DFT results

Crystal, Symmetry, Method, Result
Ru5Mo, Cm, r²SCAN, elastic tensor component C11 606 GPa; elastic tensor component C12 195 GPa; elastic tensor component C13 200 GPa; elastic tensor component C22 558 GPa; elastic tensor component C23 204 GPa; elastic tensor component C33 568 GPa
Ni3Ag2F8, C2/m, r2SCAN+U, elastic tensor component C11 90.4 GPa; elastic tensor component C12 47.2 GPa; elastic tensor component C13 58.5 GPa; elastic tensor component C22 102 GPa; elastic tensor component C23 53.5 GPa; elastic tensor component C33 103 GPa
Al5Mn2Sc, I4/mmm, r²SCAN, elastic tensor component C11 177 GPa; elastic tensor component C12 36.1 GPa; elastic tensor component C13 39.7 GPa; elastic tensor component C33 183 GPa; elastic tensor component C44 92.5 GPa; elastic tensor component C66 92.7 GPa
ZnPd3Sr2Si4, P-4m2, r²SCAN, elastic tensor component C11 165 GPa; elastic tensor component C12 47.4 GPa; elastic tensor component C13 77.3 GPa; elastic tensor component C33 148 GPa; elastic tensor component C44 54.4 GPa; elastic tensor component C66 28.1 GPa